Calculated properties

r2SCAN meta-GGA gives ScZrP (P4/nmm) (on the lattice of ScTiP) an electronic DOS in a window of about ±0.2 eV centered on the Fermi energy of 0.727 states/eV per atom, a directionally averaged bare plasma frequency of 3.832 eV, a ħω_p,ab of 4.199 eV, a Drude plasma energy ħω_p along the c axis of 2.965 eV, a ρ0λ averaged over transport directions of 12.71 10⁻¹⁶ Ω m² and a ρ0λ within the basal plane of 10.84 10⁻¹⁶ Ω m².
DFT-LDA predicts that Ta2W2Cu (I4/mmm) has an electronic DOS in a window of about ±0.2 eV centered on the Fermi energy of 0.582 states/eV per atom.
r2SCAN meta-GGA gives Ba1 La1 (Cmmm, #65) an electronic DOS in a window of about ±0.2 eV centered on the Fermi energy of 1.891 states/eV per atom, an average vF of 2.410 10⁵ m/s, a directionally averaged bare plasma frequency of 3.320 eV and a ρ0λ averaged over transport directions of 18.20 10⁻¹⁶ Ω m².
WC predicts that Ti3In2 (R-3m) has an electronic DOS in a window of about ±0.2 eV centered on the Fermi energy of 0.953 states/eV per atom, a spin polarization ratio near the Fermi energy of -29.39 % and a maximum spin magnetic moment on a single atom of 0.492 μB.
DFT (PBEsol) gives Nb1 P2 Sc1 (R3̄m, #166) (using the ScZrP₂ cell parameters) an electronic DOS in a window of about ±0.2 eV centered on the Fermi energy of 0.423 states/eV per atom and an average vF of 4.480 10⁵ m/s.
DFT (PBEsol) predicts that ordered In₀.₅Ga₀.₅Bi (C2/m, #12) (+2.4% (001) biaxial strain) has an electronic DOS in a window of about ±0.2 eV centered on the Fermi energy of 0.489 states/eV per atom, an E_strained − E_unstrained of 5.853 meV/atom and a direction-averaged in-plane stress σip (positive for tension) of 1.298 GPa.
BEEF-vdW predicts that C2 Mn4 P1 Se1 (P6̄m2, #187) has an electronic DOS in a window of about ±0.2 eV centered on the Fermi energy of 0.593 states/eV per atom, a spin polarization ratio near the Fermi energy of -28.78 % and a maximum spin magnetic moment on a single atom of 2.293 μB.
DFT-LDA predicts that a 2D sheet of Mo1 Re1 S3 Te1 (Pm, #6) (layer count 2) (remark: doubtful: the cells may differ in a second way, such as a distortion that only some of them made, so their differences needn't come from the stated change) has an electronic DOS in a window of about ±0.2 eV centered on the Fermi energy of 0.611 states/eV per atom.
OFR2 predicts that C1 In1 Nb1 Ti1 (P3̄m1, #164) (using the HfNbInC cell parameters) has an electronic DOS in a window of about ±0.2 eV centered on the Fermi energy of 0.357 states/eV per atom.
optB86b-vdW gives In2GaTe3 (P-3m1) (-1% biaxial strain in the (0001) plane) an electronic DOS in a window of about ±0.2 eV centered on the Fermi energy of 0.395 states/eV per atom.
r2SCAN meta-GGA predicts that Mo5 Ru1 (P4/mmm, #123) (using the Ta₅Ru cell parameters) has an electronic DOS in a window of about ±0.2 eV centered on the Fermi energy of 1.056 states/eV per atom, a directionally averaged bare plasma frequency of 4.720 eV, a ħω_p,ab of 4.940 eV, a Drude plasma energy ħω_p along the c axis of 4.245 eV, a ρ0λ averaged over transport directions of 9.099 10⁻¹⁶ Ω m² and a ρ0λ within the basal plane of 8.025 10⁻¹⁶ Ω m².
r2SCAN+SOC predicts that BiAuOSe (Cmme) (on the lattice of YAuOSe) has an electronic DOS in a window of about ±0.2 eV centered on the Fermi energy of 0.027 states/eV per atom.
N12-SX predicts that Ir4 Sr1 Y1 (F4̄3m, #216) has an electronic DOS in a window of about ±0.2 eV centered on the Fermi energy of 0.632 states/eV per atom.
r2SCAN meta-GGA gives Na2 Rh1 (Fm3̄m, #225) (at 3 GPa) an electronic DOS in a window of about ±0.2 eV centered on the Fermi energy of 1.294 states/eV per atom, an average vF of 1.797 10⁵ m/s and a maximum spin magnetic moment on a single atom of 0.000 μB.
DFT-LDA gives AgPd2Zn (Fm-3m) (on the lattice of MgPd2Zn) an electronic DOS in a window of about ±0.2 eV centered on the Fermi energy of 0.189 states/eV per atom and an average vF of 9.426 10⁵ m/s.
SOGGA predicts that Al1 Cu2 Ti1 (P6₃/mmc, #194) has an electronic DOS in a window of about ±0.2 eV centered on the Fermi energy of 0.423 states/eV per atom.
HSE06 hybrid DFT predicts that Al1 Rh2 Ta1 (Fm3̄m, #225) has an electronic DOS in a window of about ±0.2 eV centered on the Fermi energy of 0.774 states/eV per atom and an average vF of 3.113 10⁵ m/s.
MS-B86bl gives Y3PtAl3Si2 (P-62m) an electronic DOS in a window of about ±0.2 eV centered on the Fermi energy of 0.372 states/eV per atom.
vdW-DF-cx gives F4 Nb1 (I4/mmm, #139) (under uniaxial strain of +1% in the [100] direction) an electronic DOS in a window of about ±0.2 eV centered on the Fermi energy of 0.684 states/eV per atom, an E_strained − E_unstrained of 1.105 meV/atom and an applied uniaxial stress (σ > 0 for tension) of 2.863 GPa.
DFT (PBEsol) gives KVHFBr2 (Pmmm) (on the lattice of KVHFCl2) an electronic DOS in a window of about ±0.2 eV centered on the Fermi energy of 0.469 states/eV per atom, a spin polarization ratio near the Fermi energy of 100 % and a maximum spin magnetic moment on a single atom of 1.779 μB.
rVV10 gives Hf3 Te2 (I4/mmm, #139) (under uniaxial strain of +1.5% in the [100] direction) an electronic DOS in a window of about ±0.2 eV centered on the Fermi energy of 0.528 states/eV per atom, an E_strained − E_unstrained of 1.327 meV/atom and an applied uniaxial stress (σ > 0 for tension) of 1.293 GPa.
rVV10 predicts that F3 Sn1 (C2/m, #12) has an electronic DOS in a window of about ±0.2 eV centered on the Fermi energy of 0.046 states/eV per atom.
DFT-LDA gives Au4 B1 Ni2 Ti2 (I4/mmm, #139) an electronic DOS in a window of about ±0.2 eV centered on the Fermi energy of 1.304 states/eV per atom, a spin polarization ratio near the Fermi energy of 9.00 % and a maximum spin magnetic moment on a single atom of 0.164 μB.
TM gives La1 S1 Sb1 Sr1 (R3m, #160) (using the SrLaAsS cell parameters) an electronic DOS in a window of about ±0.2 eV centered on the Fermi energy of 0.116 states/eV per atom.